First-principles data

monoclinic AgPd5 (C2/m, monoclinic) (+2% (001) biaxial strain) was studied in optB88-vdW, where its mean density of states in a window of roughly ±0.2 eV centred on EF equals 1.786 states/eV per atom, its strain energy per atom equals 9.268 meV atom⁻¹ and its mean in-plane stress σ∥ (positive = tensile) equals 4.414 GPa.
orthorhombic Ti2O (Pnnm, orthorhombic) (constrained to the Zr2O lattice) was studied in GGA-PBEsol, where its mean density of states in a window of roughly ±0.2 eV centred on EF equals 0.620 states/eV per atom, its ħω_p (directional average) equals 2.837 eV and its mean ρ0 × λ over crystal directions equals 18.43 10⁻¹⁶ Ω m².
trigonal GeSeTe (P3m1, trigonal) was studied in r2SCAN+rVV10, where its mean density of states in a window of roughly ±0.2 eV centred on EF equals 0.497 states/eV per atom and its mean magnitude of the group velocity on the Fermi surface equals 5.724 10⁵ m/s.
orthorhombic HgSn2SeTe2 (Imm2, orthorhombic) was studied in vdW-DF-cx, where its mean density of states in a window of roughly ±0.2 eV centred on EF equals 0.329 states/eV per atom.